1. SnGeTe2 (P4/mmm): PET-OMat-S (machine-learned potential) unit-cell volume 120.2 Å³, number of formula units Z 1
2. W2Ta (Fmmm): GGA-PBE unit-cell volume (Z = 4) 200.8 Å³, volume per atom 16.73 Å³